Calculated properties

HSE06 with spin–orbit coupling gives conduction-band electrons in Li2B2Se5 (C2/c, No. 15) an absolute Seebeck coefficient S(T = 900 K) at doping level N = 1e+18 cm⁻³ of -621 μV K⁻¹, an absolute Seebeck coefficient S(T = 900 K) at doping level N = 1e+19 cm⁻³ of -424 μV K⁻¹, an absolute Seebeck coefficient S(T = 900 K) at doping level N = 1e+20 cm⁻³ of -232 μV K⁻¹ and an absolute Seebeck coefficient S(T = 900 K) at doping level N = 1e+21 cm⁻³ of -74 μV K⁻¹.

r2SCAN+rVV10 predicts that ordered LiBaSb0.5As0.5 (P-6m2, No. 187) has an energy offset between the first and second valence bands of 0.00 eV.

r2SCAN with spin–orbit coupling predicts that TlPaBr6 (C2/m) has a spin-orbit-induced spin splitting in the valence band of 0.00 meV, a linear-in-k valence-band spin-splitting parameter of 0.00 eV Å, a CB spin splitting of 0.00 meV and a spin-splitting coefficient α for conduction electrons of 0.00 eV Å.

BLYP+SOC gives UPtGe (P-62m, No. 189) a magnetic moment per atom of 0.66 μB/atom.

DFT-r2SCAN gives the Sb(3d) photoemission peak of Hf3Sb (I-4, No. 82) (reference: antimony, in space group 166) a binding energy with respect to E_F of 527.88 eV, a core-level shift of -0.32 eV, an initial-state core-level shift of -0.58 eV and a core-hole screening contribution to the binding energy shift of 0.26 eV.

r2SCAN+rVV10 gives PON9 (P21/c, No. 14) a hull distance of 627 meV per atom, a cohesive energy of the solid of 4.27 eV/atom and a density ρ of 1.93 g/cm^3.

DFT-r2SCAN predicts that CsZrF5 (P4/mmm, No. 123) has an enthalpy of formation of -3.78 eV/atom.

DFT-r2SCAN predicts that CsPuSnF6 (P1, No. 1) has an enthalpy of formation of -3.27 eV/atom.

DFT-HSE06 predicts that C10H10Br6N2O2U (P-1, No. 2) has a theoretical band gap E_g of 3.65 eV.

r2SCAN+rVV10 predicts that PTeS3 (P21/c) has a stiffness matrix element C44 of 13.3 GPa, a stiffness matrix element C55 of 14.0 GPa, a stiffness matrix element C66 of 9.9 GPa, a stiffness matrix element C15 of -2.6 GPa, a stiffness matrix element C25 of -6.5 GPa and a stiffness matrix element C35 of 1.0 GPa.

DFT-r2SCAN predicts that K3PaSi2O8 (P-3m1, No. 164) has a theoretical lowest direct energy gap with spin–orbit effects of 2.66 eV.

r2SCAN+rVV10 gives a cubic La2Hf2O7 (110)/TiO2 (100) [P42/mnm] junction an interfacial work of separation of 0.98 J m⁻², a shortest interatomic distance across the interface of 1.80 Å and an interfacial dipole energy of -1.80 eV.

DFT-r2SCAN gives BaWF8 (P-1, No. 2) a volume of 15.1 Å^3/atom.

r2SCAN with HSE06 band edges predicts that Li on Cd's site in Cd2BeO3 (Cmc21) has a zero-phonon line for electron capture in charge state 0 of 1.44 eV, a d_FC (electron capture, initial charge state 0) of 0.85 eV, a mean energy of the phonons coupled to electron capture by a center of charge 0 of 67 meV, a lower limit on the Huang–Rhys factor for electron capture by a center of charge 0 of 12.7 and a classical electron capture barrier ΔE_b (initial charge 0) of 0.10 eV.

DFT-r2SCAN gives NbAl3 on top of Ge (001) an interfacial energy of 1.24 J m⁻².

DFT-PBEsol gives TiCoRhSi (Cmmm) (at 10 GPa) a volume of 12.0 Å^3/atom.